DFT results

## thorium(IV) phosphide (space group I-43d, cubic)
HSE results
conventional cell volume (28 atoms): 640.9 Å³

## dicesium hexachloroplutonate (space group P-3m1, trigonal)
HISS results
volume of the unit cell: 301.3 Å³
number of formula units Z: 1